Calculated properties

Crystal & Space group & System & Method & Remark & Result \\
\hline
P42/mnm IrO2(100) on I-42d CdSnAs2(101) & - & - & r2SCAN+rVV10 & - & minimum interfacial distance 2.14 Å; interface dipole 1.18 eV \\
ScPtIn$_5$ & P4/mmm & - & r2SCAN & - & 5p orbital population per In atom (occupied states) 2.1; centre of gravity of the occupied In 5p states with respect to the Fermi energy -3.83 eV \\
Co2HfGa & P4/mmm & - & r2SCAN & - & unscreened Drude plasma energy 3.73 eV; unscreened plasma energy (minimum over polarisation directions) 3.60 eV; lowest volume plasmon energy E$_p$ 17.62 eV; total solar absorptance of an opaque surface 52 %; fraction of daylight transmitted by a 10-nm-thick film 23 %; spectral extent of optical hyperbolicity 0.00 eV \\
chalcopyrite BeSnAs$_2$(2 1 1) surface & I-42d & - & r2SCAN+rVV10 & - & specific surface energy 1.0 J m⁻² \\
ZrMoP & P-62m & - & r2SCAN & - & thermal pressure slope ∂P$_{th}$/∂T along a at room temperature 3.8 MPa/K; thermal pressure coefficient along the b axis at room temperature 3.8 MPa/K; ∂P$_c$/∂T at constant strain at room temperature 4.8 MPa/K \\
Ba$_4$YSbO$_8$(1 0 1) surface & Cmmm & outermost layer O, subsurface Ba$_4$YSbO$_6$, from the bulk band edges & HSE06 & - & E$_{vac}$ − E$_{CBM}$ 0.0 eV \\
Sr$_2$AgGe$_2$(2 0 -1) surface & C2/m & - & r2SCAN & - & adsorption energy of intact NH$_3$ (r²SCAN) -0.75 eV \\
In$_2$MoO$_5$ & Pnma & - & r2SCAN+U & - & enthalpy of formation -1.9 eV per atom \\
Ca$_2$CoZn$_2$ & Immm & at the lattice parameters of Ca$_2$PdZn$_2$ & PBEsol & - & DOS within ~0.2 eV of E$_F$ 0.799 states/eV per atom; spin polarization near the Fermi level -16.54 %; maximum local spin moment 0.408 μB \\
Mo2W5 & R-3m & on the lattice of Ta2W5 & PET-OMAD-S (machine-learned potential) & - & lowest zone-center optical phonon frequency (negative if imaginary) 123.1 cm⁻¹ \\
Pt3Pb on SiGe(001) & - & - & r2SCAN with HSE06 band edges & this method failed its lab check & n-type Schottky barrier 0.76 eV; p-type Schottky barrier 0.27 eV \\
Be$_2$Zn$_4$Se$_2$TeS$_3$ & Cm & - & HSE06 & - & enthalpy of formation -0.8 eV per atom \\
Ba$_2$SbO$_5$ & Pnma & - & HSE06 & - & maximum absolute local magnetic moment on O (atomic-sphere integration) 0.40 μB \\
YAlO & P4/nmm & - & r2SCAN & - & lowest plasma energy E$_p$ over electric-field directions 0.74 eV; principal plasma energy ratio ħω_p,mid/ħω_p,max 1; solar absorptance of a flat surface 29 %; light transmittance τ$_v$ of a layer of thickness 10 nm under daylight illumination 78 %; plasmonic figure of merit −ε′/ε″ at 633 nm 3.39; optical reflectivity at a wavelength of 633 nm 71 % \\
Bi2SeO6 & Ccce & - & LDA & doubtful: it includes the strain energy of another functional's geometry & enthalpy of formation -1.3 eV per atom \\
P6/mmm NbAu2(10-10) on P3121 Te(10-10) & - & - & r2SCAN+rVV10 & - & minimum interfacial distance 2.67 Å; interface dipole -0.42 eV \\